Computed values

We ran DFT-LDA on tetragonal CaLaSe₂ [P4/mmm, tetragonal] and found that its N(E) within ~0.2 eV of EF is 0.324 states/eV per atom, its average band velocity magnitude at EF is 7.217 10⁵ m/s, its Voigt–Reuss–Hill shear modulus is 38.40 GPa, its isotropic Young's modulus in the Voigt–Reuss–Hill (VRH) scheme is 97.46 GPa, its elastic constant C11 is 120.0 GPa and its elastic constant C12 is 74.20 GPa. We ran TASK on the tetragonal CrIr(110) surface [P4/mmm, tetragonal] (5.6 Å film) (remark: doubtful: the cells may be in different spin or electronic states, so their differences needn't come from the stated change) and found that its N(E) within ~0.2 eV of EF is 0.910 states/eV per atom. When the hexagonal MgLaCu(10-10) surface [P-62m, hexagonal] (19.8 Å film) is calculated with HSE06 hybrid DFT, the N(E) within ~0.2 eV of EF is 0.810 states/eV per atom. We ran WC on tetragonal HfV₂Al₄ [I4/mmm, tetragonal] (on the lattice of HfV2Ga4) and found that its N(E) within ~0.2 eV of EF is 0.463 states/eV per atom. We ran DFT (PBEsol) on tetragonal YCrSi [P4/nmm, tetragonal] (remark: not the ground state; doubtful) and found that its N(E) within ~0.2 eV of EF is 1.179 states/eV per atom. When trigonal TiCo₂NiSi₅ [P3m1, trigonal] is calculated with M11-L, the N(E) within ~0.2 eV of EF is 0.395 states/eV per atom. We ran DFT (PBEsol) on ScPdSi [P63/mmc] (remark: doubtful) and found that its N(E) within ~0.2 eV of EF is 0.534 states/eV per atom. We ran r2SCAN meta-GGA on cubic TaWCr₂ [Fm-3m, cubic] and found that its N(E) within ~0.2 eV of EF is 0.591 states/eV per atom, its average band velocity magnitude at EF is 5.017 10⁵ m/s, its Voigt–Reuss–Hill shear modulus is 107.5 GPa, its isotropic Young's modulus in the Voigt–Reuss–Hill (VRH) scheme is 284.8 GPa, its elastic constant C11 is 482.7 GPa and its elastic constant C12 is 163.6 GPa. When the (101) surface of Ti5WCo4 [P4/mmm] (11.8 Å film) is calculated with r2SCAN meta-GGA, the N(E) within ~0.2 eV of EF is 1.183 states/eV per atom. We ran r2SCAN meta-GGA on tetragonal IrRhIn₂ [P4/mmm, tetragonal] and found that its N(E) within ~0.2 eV of EF is 0.408 states/eV per atom, its average band velocity magnitude at EF is 5.096 10⁵ m/s, its direction-averaged Drude plasma frequency is 4.996 eV, its ħω_p,ab is 5.122 eV, its ħω_p,c is 4.734 eV and its orientation-averaged ρλ product is 14.57 10⁻¹⁶ Ω m². We ran DFT (PBEsol) on a (110)-oriented film of Sr₂CaMg₃ (about 9 Å thick (on the ordered crystal's own axes), with Y for the outermost Ca) and found that its N(E) within ~0.2 eV of EF is 1.263 states/eV per atom. We ran r2SCAN meta-GGA on the (100) surface of YPt2GaGe [P4/nmm] (8.3 Å film) (remark: doubtful) and found that its N(E) within ~0.2 eV of EF is 0.451 states/eV per atom.